{"formula": "monoclinic Ba2LaF7 (barium lanthanum fluoride)", "sg": "Cm", "xc": "DFT-r2SCAN", "distance to the next conduction band [eV]": 0.00, "hole mass [m_e]": 6.7, "hole density of states mass [m_e]": 19, "effective density of valence states at 300 K [per cm³]": 2.1e+21, "distance to the next valence band [eV]": 0.22}
{"formula": "monoclinic CeUO5 (cerium uranium oxide)", "sg": "C2/c", "xc": "DFT-r2SCAN", "distance to the next conduction band [eV]": 0.00, "hole mass [m_e]": 1.1, "hole density of states mass [m_e]": 1.7, "effective density of valence states at 300 K [per cm³]": 5.5e+19, "distance to the next valence band [eV]": 0.18}